Calculated properties

We ran r²SCAN+rVV10 on vacancy-ordered double perovskite cesium hexabromoplatinate and found that its lattice vibrational free energy at 50 K is 18 meV/atom, its lattice vibrational free energy at 100 K is 9 meV/atom, its lattice vibrational free energy at 200 K is -22 meV/atom, its lattice vibrational free energy at 298 K is -65 meV/atom, its lattice vibrational free energy at 600 K is -241 meV/atom and its lattice vibrational free energy at 1000 K is -534 meV/atom. We ran DFT (r2SCAN) on LaCuGaGe2 (I-4m2) and found that its number of electrons in occupied 5d states per La atom is 2.2, its EF-referenced center of mass of the occupied La 5d partial DOS is -2.78 eV, its number of electrons in occupied 4f states per La atom is 0.2, its EF-referenced center of mass of the occupied La 4f partial DOS is -1.60 eV, its number of electrons in occupied 3d states per Cu atom is 9.7 and its EF-referenced center of mass of the occupied Cu 3d partial DOS is -3.36 eV. When orthorhombic Mg3FeSi2O8 (Pmc21, orthorhombic) is calculated with r²SCAN+U, the Pugh ratio (K/G) is 1.85, the longitudinal elastic wave velocity (vl) is 8.11 km s⁻¹, the transverse wave speed cT is 4.55 km s⁻¹, the mean sound velocity vm is 5.06 km s⁻¹, the T_Debye is 688 K and the theoretical minimum κL is 2.0 W m⁻¹ K⁻¹. When rhombohedral ordered Ga0.25Al0.75N (R-3m, rhombohedral) (-0.75% strain applied along the [1-100] axis) is calculated with DFT (PBEsol), the lowest q = 0 optical phonon frequency ν_opt (minus sign if imaginary) is 148.9 cm-1, the directionally averaged lattice thermal conductivity κL at 300 K is 20.08 W m⁻¹ K⁻¹, the lattice thermal conductivity perpendicular to the c axis at 300 K is 24.15 W m⁻¹ K⁻¹, the c-axis lattice thermal conductivity at 300 K is 11.93 W m⁻¹ K⁻¹ and the direction-averaged lattice contribution to the thermal conductivity at 300 K with every element isotopically pure is 20.20 W m⁻¹ K⁻¹. We ran DFT (r2SCAN) on monoclinic BiTiBO5 (C2/c, monoclinic) (remark: has imaginary modes) and found that its high-frequency dielectric constant ε∞ is 6.08, its RI is 2.47, its n_max − n_min is 0.084, its sub-bandgap reflectance is 0.179, its electronic part of the polarisability (αel) is 13.0 Å³ per formula unit and its largest ωLO among the polar modes is 953 cm-1. We ran hybrid DFT (HSE06) on monoclinic AuAlS2 (C2/c, monoclinic) and found that its calculated smallest direct gap is 2.04 eV, its calculated fundamental gap including spin–orbit effects is 1.36 eV and its calculated minimum vertical band gap in the presence of SOC is 1.89 eV. We ran r²SCAN+U+rVV10 on monoclinic C2H9MnNO7P2 (Cc, monoclinic) and found that its number of electrons in occupied 2p states per C atom is 3.2, its DOS-weighted average of E − E_VBM over occupied C 2p states is -5.97 eV, its number of electrons in occupied 3p states per P atom is 1.2, its DOS-weighted average of E − E_VBM over occupied P 3p states is -6.08 eV, its number of electrons in occupied 2p states per O atom is 5.1 and its DOS-weighted average of E − E_VBM over occupied O 2p states is -4.04 eV. We ran DFT (PBEsol) on monoclinic ScYTa2O8 (P2, monoclinic) and found that its formation energy is -3.28 eV per atom. When monoclinic Ti8Si2C3N (Cm, monoclinic) (shear strain of +4.5% between the [001] and [010] directions) is calculated with PET-OMat-S (machine-learned potential), the strain-induced change in total energy is 10.85 meV/atom and the shear stress τ is 6.087 GPa. When the triclinic Cu13Ge2 (113) surface (P-1, triclinic) is calculated with DFT (r2SCAN) (remark: on (113), next to Cu), the r2SCAN E_act for H2O_ads dissociation is 1.13 eV, the r2SCAN E_act for surface dissociation of H2O (gas-phase initial state) is 0.82 eV, the final-state energy for H2O dissociation onto adjacent sites (r2SCAN) is -0.52 eV and the r²SCAN transition state energy for dissociative chemisorption of H2O is 0.82 eV. When Y2MgGa (P4/mmm) is calculated with DFT (r2SCAN), the Ga-site Vzz is -3.04 ×10²¹ V/m², the η of the EFG at Ga is 0.00, the unsigned quadrupole coupling constant (QCC) of Ga is 12.6 MHz and the highest nuclear quadrupole resonance frequency of gallium is 6.29 MHz. When a VP (10-10) (P63/mmc)/PbS (110) (Fm-3m) junction is calculated with r²SCAN+rVV10, the minimum interfacial distance is 2.08 Å. We ran DFT (PBEsol) on InAl3P2Sb2 (Cm) (+1% biaxial strain in the (001) plane) and found that its calculated VBM–CBM gap is 0.91 eV. When an Al (111) (Fm-3m)/As2Se3 (010) (P21/c) junction is calculated with r²SCAN+rVV10, the minimum interfacial distance is 2.54 Å and the interface dipole potential is -0.43 eV. We ran HSE06 + SOC on the GaAs–GaAsP (P fraction 0.625) heterointerface on GaAs(001) and found that its conduction band offset Ec(second layer) − Ec(first layer) is 0.215 eV, its valence band offset Ev(first layer) − Ev(second layer) is 0.162 eV, its calculated Eg(first layer) is 1.304 eV and its calculated Eg(second layer) is 1.682 eV. When tetragonal Ag2Zn9Ga (P4/mmm, tetragonal) is calculated with DFT (r2SCAN), the C_abs/V of a small sphere in water (400–700 nm) is 7.3 μm²/μm³ and the C_abs/V of a small sphere in water (700–1350 nm) is 0.85 μm²/μm³.